DFT results

- ordered AlSeBr0.5Cl0.5 [Cm]: r2SCAN+rVV10 field gradient Vzz (Br) 31.0 ×10²¹ V/m², field gradient's asymmetry (Br) 0.14, quadrupole coupling size (Br) 232 MHz, highest NQR line (Br) 116 MHz, field gradient Vzz (Cl) 13.2 ×10²¹ V/m², field gradient's asymmetry (Cl) 0.08
- V4Ir2CN [P-3m1]: r²SCAN field gradient Vzz (C) 0.05 ×10²¹ V/m², field gradient's asymmetry (C) 0.00, field gradient Vzz (N) 0.14 ×10²¹ V/m², field gradient's asymmetry (N) 0.00, quadrupole coupling size (N) 0.070 MHz, highest NQR line (N) 0.052 MHz